First-principles data

According to r²SCAN+U, CaMn₃(P₂O₇)₂ (space group P2₁/c, monoclinic) has a field gradient Vzz (Ca) of -2.57 ×10²¹ V/m², a field gradient's asymmetry (Ca) of 0.61, a quadrupole coupling size (Ca) of 2.53 MHz and a highest NQR line (Ca) of 0.521 MHz.
According to r²SCAN with HSE06 band edges, Si(111) with a HfSi₂ overlayer, with Se segregation (remark: this method failed its lab check) has an electron barrier of 0.37 eV and a hole barrier of 0.75 eV.
At the DFT (r2SCAN) level, NaLiSi₂O₅·2H₂O (space group C2/c, monoclinic) shows a strongest infrared line of 3612 cm-1, a strongest infrared line's intensity of 1575 km/mol, a total infrared intensity of 10107 km/mol and a highest polar longitudinal frequency of 3644 cm-1.
According to DFT (r2SCAN), LaRh₂Ge (space group Cmcm, orthorhombic) has a mean interband ε2 from 800 to 2500 nm of 31.
According to DFT (r2SCAN), YIrPtSi₂ (space group P4/nmm, tetragonal) has an elastic constant (C11) of 295 GPa, an elastic constant (C12) of 123 GPa, an elastic constant (C13) of 137 GPa, an elastic constant (C33) of 270 GPa, an elastic constant (C44) of 81.4 GPa and an elastic constant (C66) of 95.2 GPa.
According to r²SCAN with HSE06 band edges, Hᵢ in LiTaF₆ (lithium hexafluorotantalate) (space group R3̄, rhombohedral) has a transition level above valence band (+1/-1) of 6.59 eV and a transition level below conduction band (+1/-1) of 2.02 eV.
At the DFT (r2SCAN) level, TiNiB₃ (space group Cmcm, orthorhombic) shows a shear modulus of 186 GPa, a Young's modulus of 450 GPa, a Poisson ratio of 0.21, a density of 5.55 g/cm³, a hydrostatic bulk modulus of 258 GPa and a universal anisotropy index of 0.17.
At the DFT (r2SCAN) level, Sr₃Cr₂MoO₉ (space group P3̄m1, trigonal) shows a Neel temperature of 257 K, a mean field temperature of 455 K, a Curie Weiss temperature of -584 K, a magnon bandwidth of 78 meV, a fastest magnon speed of 32 km/s and a slowest magnon speed of 26 km/s.
According to DFT (r2SCAN), PdCoNi₄ (space group Pmmm, orthorhombic) has an energy of formation of 0.0 eV/atom.
According to DFT (r2SCAN), HoRh₂Si₂ (space group I4/mmm, tetragonal) has a field gradient Vzz (Rh) of -1.35 ×10²¹ V/m², a field gradient's asymmetry (Rh) of 0.00, a field gradient Vzz (Si) of 0.61 ×10²¹ V/m² and a field gradient's asymmetry (Si) of 0.00.
According to LAK, Pt₂CuAl (space group P4/mmm, tetragonal) has an energy of formation of -0.7 eV/atom.
According to DFT (r2SCAN), La₂Pt₄Ga₃P (space group P4̄m2, tetragonal) has a plasma frequency of 3.95 eV, a rms Fermi velocity of 4.56 ×10⁵ m/s, a resistivity times mean free path of 15.2 ×10⁻¹⁶ Ω m², a lowest plasma frequency of 1.66 eV, a highest plasma frequency of 4.69 eV and a resistivity times mean free path along best axis of 10.8 ×10⁻¹⁶ Ω m².